Computed values

DFT-PBEsol run on AlGaO3 (space group Pnma, orthorhombic) finished: cell volume = 177.2 Å³, number of formula units Z = 4
DFT-PBEsol run on ordered Cd0.5Hg0.5S (space group P-4m2, tetragonal) finished: unit cell volume = 200.2 Å³, number of atoms in the cell = 8, volume per atom = 25.02 Å³
DFT-r2SCAN run on N3WZr2 (space group P-3m1, trigonal) finished: unit cell volume (6 atoms) = 67.93 Å³, volume per atom = 11.32 Å³
DFT-r2SCAN run on LuZn4 (space group I4/mmm, tetragonal) finished: cell volume (10 atoms) = 170.5 Å³, volume per atom = 17.05 Å³
vdW-DF-C09 run on CGe2Si5 (space group I-42m, tetragonal) finished: cell volume (Z = 2) = 289.2 Å³
DFT-r2SCAN run on C4Ta3V (space group R-3m, rhombohedral) finished: volume of the conventional unit cell (hexagonal axes, 24 atoms) = 255.4 Å³
DFT-PBE run on CrH6Y2 (space group Fm-3m, cubic) finished: unit-cell volume = 342.0 Å³, number of formula units Z = 4
r2SCAN+U run on Fe4MnO8Zn (space group F-43m, cubic) finished: volume of the conventional unit cell (Z = 4) = 612.6 Å³